formula, space group, system, functional, remark, result
Ca3Te2Se, Immm, electrons, r2SCAN+SOC, -, Seebeck coefficient α for a doping density of 1e+18/cm³ at 900 K -633 μV K⁻¹; Seebeck coefficient α for a doping density of 1e+19/cm³ at 900 K -435 μV K⁻¹; Seebeck coefficient α for a doping density of 1e+20/cm³ at 900 K -242 μV K⁻¹; Seebeck coefficient α for a doping density of 1e+21/cm³ at 900 K -86 μV K⁻¹
Ag₂Cr₂O₇, "P1̄, #2", conduction electrons, HSE06+SOC, -, Seebeck coefficient α for a doping density of 1e+18/cm³ at 900 K -808 μV K⁻¹; Seebeck coefficient α for a doping density of 1e+19/cm³ at 900 K -610 μV K⁻¹; Seebeck coefficient α for a doping density of 1e+20/cm³ at 900 K -411 μV K⁻¹; Seebeck coefficient α for a doping density of 1e+21/cm³ at 900 K -213 μV K⁻¹
AgSnAsTe₃, "P2₁/m, #11", conduction electrons, r2SCAN+SOC, "The undoped crystal's own electrons and holes change the coefficient by 10 μV/K or more up to 10¹⁹ per cm³ at 600 K and up to 10²⁰ at 900 K, and the second set's often at heavier doping and lower temperature too. Those values hang on the gap, and on giving electrons and holes the same relaxation time. r2SCAN usually makes a gap too narrow. HSE06 gives these bands a gap of 0.54 eV", Seebeck coefficient α for a doping density of 1e+18/cm³ at 900 K -110 μV K⁻¹; Seebeck coefficient α for a doping density of 1e+19/cm³ at 900 K -151 μV K⁻¹; Seebeck coefficient α for a doping density of 1e+20/cm³ at 900 K -244 μV K⁻¹; Seebeck coefficient α for a doping density of 1e+21/cm³ at 900 K -111 μV K⁻¹
NdZnAsO, "P4/nmm, #129", hole carriers, HSE06, -, Seebeck coefficient α for a doping density of 1e+18/cm³ at 900 K 698 μV K⁻¹; Seebeck coefficient α for a doping density of 1e+19/cm³ at 900 K 500 μV K⁻¹; Seebeck coefficient α for a doping density of 1e+20/cm³ at 900 K 302 μV K⁻¹; Seebeck coefficient α for a doping density of 1e+21/cm³ at 900 K 114 μV K⁻¹
delafossite CuRhO₂, -, conduction electrons, r2SCAN+SOC, "The undoped crystal's own electrons and holes change the coefficient by 10 μV/K or more up to 10¹⁹ per cm³ at 900 K, and the second set's often at heavier doping and lower temperature too. Those values hang on the gap, and on giving electrons and holes the same relaxation time. r2SCAN usually makes a gap too narrow. HSE06 gives these bands a gap of 2.26 eV", Seebeck coefficient α for a doping density of 1e+18/cm³ at 900 K -489 μV K⁻¹; Seebeck coefficient α for a doping density of 1e+19/cm³ at 900 K -523 μV K⁻¹; Seebeck coefficient α for a doping density of 1e+20/cm³ at 900 K -337 μV K⁻¹; Seebeck coefficient α for a doping density of 1e+21/cm³ at 900 K -156 μV K⁻¹
TmCuPb, P63mc, holes, r2SCAN+SOC, "The undoped crystal's own electrons and holes change the coefficient by 10 μV/K or more up to 10²⁰ per cm³ at 300 K, up to 10²¹ at 600 K and up to 10²¹ at 900 K, and the second set's often at heavier doping and lower temperature too. Those values, of which some even have their sign reversed, hang on the overlap, and on giving electrons and holes the same relaxation time. r2SCAN can close a real gap. In the DFT code and without spin-orbit coupling, HSE06 gives these bands no gap", Seebeck coefficient α for a doping density of 1e+18/cm³ at 900 K -33 μV K⁻¹; Seebeck coefficient α for a doping density of 1e+19/cm³ at 900 K -33 μV K⁻¹; Seebeck coefficient α for a doping density of 1e+20/cm³ at 900 K -32 μV K⁻¹; Seebeck coefficient α for a doping density of 1e+21/cm³ at 900 K 4 μV K⁻¹
beta-Si₃N₄, "P6₃/m, #176", hole carriers, r2SCAN+SOC, -, Seebeck coefficient α for a doping density of 1e+18/cm³ at 900 K 726 μV K⁻¹; Seebeck coefficient α for a doping density of 1e+19/cm³ at 900 K 528 μV K⁻¹; Seebeck coefficient α for a doping density of 1e+20/cm³ at 900 K 332 μV K⁻¹; Seebeck coefficient α for a doping density of 1e+21/cm³ at 900 K 160 μV K⁻¹
Sr3WO6, C2/m, holes, r2SCAN+SOC, -, Seebeck coefficient α for a doping density of 1e+18/cm³ at 900 K 856 μV K⁻¹; Seebeck coefficient α for a doping density of 1e+19/cm³ at 900 K 658 μV K⁻¹; Seebeck coefficient α for a doping density of 1e+20/cm³ at 900 K 460 μV K⁻¹; Seebeck coefficient α for a doping density of 1e+21/cm³ at 900 K 267 μV K⁻¹
Sr₇W₄O₁₉, "C2/m, #12", hole carriers, r2SCAN+SOC, "The holes are so heavy that they may hop rather than move in bands, which the calculation assumes", Seebeck coefficient α for a doping density of 1e+18/cm³ at 900 K 860 μV K⁻¹; Seebeck coefficient α for a doping density of 1e+19/cm³ at 900 K 662 μV K⁻¹; Seebeck coefficient α for a doping density of 1e+20/cm³ at 900 K 464 μV K⁻¹; Seebeck coefficient α for a doping density of 1e+21/cm³ at 900 K 265 μV K⁻¹
Bi₃SbTe₆, "P2₁/m, #11", hole carriers, r2SCAN+SOC, "The undoped crystal's own electrons and holes change the coefficient by 10 μV/K or more up to 10¹⁹ per cm³ at 600 K and up to 10²⁰ at 900 K, and the second set's often at heavier doping and lower temperature too. Those values, of which some even have their sign reversed, hang on the gap, and on giving electrons and holes the same relaxation time. r2SCAN usually makes a gap too narrow. HSE06 gives these bands a gap of 0.48 eV", Seebeck coefficient α for a doping density of 1e+20/cm³ at 900 K 204 μV K⁻¹; Seebeck coefficient α for a doping density of 1e+21/cm³ at 900 K 121 μV K⁻¹
La₂BiCuS₅, "Pnma, #62", hole carriers, HSE06+SOC, -, Seebeck coefficient α for a doping density of 1e+18/cm³ at 900 K 695 μV K⁻¹; Seebeck coefficient α for a doping density of 1e+19/cm³ at 900 K 498 μV K⁻¹; Seebeck coefficient α for a doping density of 1e+20/cm³ at 900 K 306 μV K⁻¹; Seebeck coefficient α for a doping density of 1e+21/cm³ at 900 K 131 μV K⁻¹
BaNiC₂, "Amm2, #38", conduction electrons, HSE06+SOC, -, Seebeck coefficient α for a doping density of 1e+18/cm³ at 900 K -101 μV K⁻¹; Seebeck coefficient α for a doping density of 1e+19/cm³ at 900 K -503 μV K⁻¹; Seebeck coefficient α for a doping density of 1e+20/cm³ at 900 K -379 μV K⁻¹; Seebeck coefficient α for a doping density of 1e+21/cm³ at 900 K -188 μV K⁻¹
IrSbP, "P2₁/c, #14", hole carriers, HSE06+SOC, -, Seebeck coefficient α for a doping density of 1e+18/cm³ at 900 K 684 μV K⁻¹; Seebeck coefficient α for a doping density of 1e+19/cm³ at 900 K 488 μV K⁻¹; Seebeck coefficient α for a doping density of 1e+20/cm³ at 900 K 295 μV K⁻¹; Seebeck coefficient α for a doping density of 1e+21/cm³ at 900 K 126 μV K⁻¹
TlHg₅Cl₁₁, "C2/m, #12", hole carriers, r2SCAN+SOC, -, Seebeck coefficient α for a doping density of 1e+18/cm³ at 900 K 718 μV K⁻¹; Seebeck coefficient α for a doping density of 1e+19/cm³ at 900 K 520 μV K⁻¹; Seebeck coefficient α for a doping density of 1e+20/cm³ at 900 K 322 μV K⁻¹; Seebeck coefficient α for a doping density of 1e+21/cm³ at 900 K 131 μV K⁻¹
ilmenite-type LiAsO₃, "R3̄, #148", conduction electrons, r2SCAN+SOC, -, Seebeck coefficient α for a doping density of 1e+18/cm³ at 900 K -566 μV K⁻¹; Seebeck coefficient α for a doping density of 1e+19/cm³ at 900 K -369 μV K⁻¹; Seebeck coefficient α for a doping density of 1e+20/cm³ at 900 K -183 μV K⁻¹; Seebeck coefficient α for a doping density of 1e+21/cm³ at 900 K -57 μV K⁻¹
Ba3Sc2MoO9, P-3m1, electrons, r2SCAN+SOC, -, Seebeck coefficient α for a doping density of 1e+18/cm³ at 900 K -792 μV K⁻¹; Seebeck coefficient α for a doping density of 1e+19/cm³ at 900 K -594 μV K⁻¹; Seebeck coefficient α for a doping density of 1e+20/cm³ at 900 K -396 μV K⁻¹; Seebeck coefficient α for a doping density of 1e+21/cm³ at 900 K -197 μV K⁻¹